Computed values

HSEsol+SOC gives LaSn in Pm-3m a volume of the unit cell (Z = 1) of 60.09 Å³.
r²SCAN predicts that LiSrCaFeN$_2$ in P4$_2$/m has a volume of the conventional unit cell (Z = 2) of 202.9 Å³.
HSE predicts that SrCoO$_2$F in P2$_1$ has a cell volume of 250.4 Å³ and a number of formula units Z of 4.
HSEsol+SOC gives ordered Ba$_{0.25}$Sr$_{0.75}$NiSi in I4mm a unit cell volume (24 atoms) of 567.6 Å³.
GGA-PBE predicts that Ni$_3$RhBe$_4$ in Im-3m has a unit cell volume of 150.6 Å³ and a number of atoms in the cell of 16.
r²SCAN predicts that TiMn$_7$Ni$_8$As$_8$ in F-43m has a conventional cell volume (96 atoms) of 1420 Å³.
HSE gives Ag$_{16}$GaAl$_7$B$_8$O$_{32}$ in I-4 a unit cell volume of 1402 Å³ and a number of formula units Z of 2.
PET-OMat-S (machine-learned potential) predicts that layered LiCrO2 in R-3m has a cell volume (hexagonal axes, 12 atoms) of 110.3 Å³.
r²SCAN predicts that BiZr3Te2 in P-62m has a unit-cell volume (Z = 1) of 149.6 Å³.
r2SCAN+rVV10 predicts that Rb$_3$La$_2$InS$_6$ in C2/m has a unit cell volume of 687.8 Å³ and a number of formula units Z of 2.
r2SCAN+rVV10 gives MoNAs in Cmc2$_1$ a conventional cell volume (12 atoms) of 149.7 Å³.
r²SCAN gives Ru$_2$Be$_{17}$ in R-3m a cell volume (hexagonal axes, 57 atoms) of 470.8 Å³.